Sc3SiC (space group Cmcm) by r2SCAN meta-GGA → electric field gradient (EFG) Vzz at silicon nuclei 4.33 ×10²¹ V/m², asymmetry parameter of the electric field gradient at Si 0.22, electric field gradient (EFG) Vzz at carbon nuclei 0.25 ×10²¹ V/m², asymmetry parameter of the electric field gradient at C 0.08
rhombohedral Ba2PdZnAl6 (space group R-3m) by r2SCAN meta-GGA → electric field gradient (EFG) Vzz at aluminum nuclei -2.59 ×10²¹ V/m², asymmetry parameter of the electric field gradient at Al 0.18, magnitude of e²qQ/h at the Al site 9.17 MHz, highest NQR transition frequency for Al 2.73 MHz
orthorhombic Zr2VRh5 (space group Pbam) by r2SCAN meta-GGA → electric field gradient (EFG) Vzz at zirconium nuclei -0.92 ×10²¹ V/m², asymmetry parameter of the electric field gradient at Zr 0.82, magnitude of e²qQ/h at the Zr site 3.91 MHz, highest NQR transition frequency for Zr 1.07 MHz, electric field gradient (EFG) Vzz at vanadium nuclei -2.64 ×10²¹ V/m², asymmetry parameter of the electric field gradient at V 0.94
monoclinic PtSnSe4 (space group C2/m) by r²SCAN+rVV10 → electric field gradient (EFG) Vzz at tin nuclei -3.98 ×10²¹ V/m², asymmetry parameter of the electric field gradient at Sn 0.75
Ca5PdGa2 (space group I4/mcm) by r2SCAN meta-GGA → electric field gradient (EFG) Vzz at palladium nuclei -2.65 ×10²¹ V/m², asymmetry parameter of the electric field gradient at Pd 0.00, magnitude of e²qQ/h at the Pd site 42.2 MHz, highest NQR transition frequency for Pd 12.7 MHz, electric field gradient (EFG) Vzz at gallium nuclei -6.02 ×10²¹ V/m², asymmetry parameter of the electric field gradient at Ga 0.02
tetragonal Ta2Nb5Pt (space group I4/mmm) by r2SCAN meta-GGA → electric field gradient (EFG) Vzz at tantalum nuclei 16.5 ×10²¹ V/m², asymmetry parameter of the electric field gradient at Ta 0.00, magnitude of e²qQ/h at the Ta site 1268 MHz, highest NQR transition frequency for Ta 272 MHz
monoclinic C14H9BrN2 (space group P2_1) by r²SCAN+rVV10 → electric field gradient (EFG) Vzz at bromine nuclei 74.8 ×10²¹ V/m², asymmetry parameter of the electric field gradient at Br 0.09, magnitude of e²qQ/h at the Br site 558 MHz, highest NQR transition frequency for Br 280 MHz
monoclinic BaLa2RuO7 (space group P2_1/c) by r2SCAN meta-GGA → electric field gradient (EFG) Vzz at barium nuclei 7.90 ×10²¹ V/m², asymmetry parameter of the electric field gradient at Ba 0.81, magnitude of e²qQ/h at the Ba site 45.1 MHz, highest NQR transition frequency for Ba 24.8 MHz, electric field gradient (EFG) Vzz at ruthenium nuclei -8.34 ×10²¹ V/m², asymmetry parameter of the electric field gradient at Ru 0.32
cubic Co21Al2B6 (space group Fm-3m) by r2SCAN meta-GGA → electric field gradient (EFG) Vzz at aluminum nuclei 0.00 ×10²¹ V/m², electric field gradient (EFG) Vzz at boron nuclei 0.34 ×10²¹ V/m², asymmetry parameter of the electric field gradient at B 0.00, magnitude of e²qQ/h at the B site 0.333 MHz, highest NQR transition frequency for B 0.166 MHz
CaC6 (space group P63/mmc) by r2SCAN meta-GGA → electric field gradient (EFG) Vzz at calcium nuclei -3.85 ×10²¹ V/m², asymmetry parameter of the electric field gradient at Ca 0.00, magnitude of e²qQ/h at the Ca site 3.80 MHz, highest NQR transition frequency for Ca 0.814 MHz, electric field gradient (EFG) Vzz at carbon nuclei 0.36 ×10²¹ V/m², asymmetry parameter of the electric field gradient at C 0.16
trigonal TaCo3Ga2 (space group P-3m1) by r2SCAN meta-GGA → electric field gradient (EFG) Vzz at tantalum nuclei 0.94 ×10²¹ V/m², asymmetry parameter of the electric field gradient at Ta 0.00, magnitude of e²qQ/h at the Ta site 72.0 MHz, highest NQR transition frequency for Ta 15.4 MHz, electric field gradient (EFG) Vzz at gallium nuclei 0.54 ×10²¹ V/m², asymmetry parameter of the electric field gradient at Ga 0.00
tetragonal Hf2AgIn (space group P4/mmm) by r2SCAN meta-GGA → electric field gradient (EFG) Vzz at indium nuclei -12.6 ×10²¹ V/m², asymmetry parameter of the electric field gradient at In 0.00, magnitude of e²qQ/h at the In site 235 MHz, highest NQR transition frequency for In 39.1 MHz
monoclinic Y2IrGa6 (space group C2/m) by r2SCAN meta-GGA → electric field gradient (EFG) Vzz at yttrium nuclei -4.00 ×10²¹ V/m², asymmetry parameter of the electric field gradient at Y 0.44
Y10PdCd3 (space group P63/mmc) by r2SCAN meta-GGA → electric field gradient (EFG) Vzz at palladium nuclei 21.5 ×10²¹ V/m², asymmetry parameter of the electric field gradient at Pd 0.00, magnitude of e²qQ/h at the Pd site 343 MHz, highest NQR transition frequency for Pd 103 MHz, electric field gradient (EFG) Vzz at cadmium nuclei 6.11 ×10²¹ V/m², asymmetry parameter of the electric field gradient at Cd 0.43
cubic ScHfCu4 (space group F-43m) by r2SCAN meta-GGA → electric field gradient (EFG) Vzz at scandium nuclei 0.00 ×10²¹ V/m², electric field gradient (EFG) Vzz at hafnium nuclei 0.00 ×10²¹ V/m², electric field gradient (EFG) Vzz at copper nuclei -2.40 ×10²¹ V/m², asymmetry parameter of the electric field gradient at Cu 0.00, magnitude of e²qQ/h at the Cu site 12.8 MHz, highest NQR transition frequency for Cu 6.39 MHz
trigonal CuTe (space group P-3m1) by r²SCAN+rVV10 → electric field gradient (EFG) Vzz at copper nuclei 0.63 ×10²¹ V/m², asymmetry parameter of the electric field gradient at Cu 0.00, magnitude of e²qQ/h at the Cu site 3.37 MHz, highest NQR transition frequency for Cu 1.68 MHz, electric field gradient (EFG) Vzz at tellurium nuclei -19.5 ×10²¹ V/m², asymmetry parameter of the electric field gradient at Te 0.00